PBE+D3(BJ) run on monoclinic TiCl4 (space group P2/c, no. 13) finished: cell volume V = 246.0 Å³, number of formula units Z = 2
MACE-MPA-0 (machine-learned potential) run on hexagonal Y2STe2 (space group P-6m2, no. 187) finished: cell volume V = 174.2 Å³, number of formula units Z = 1, volume per atom = 34.84 Å³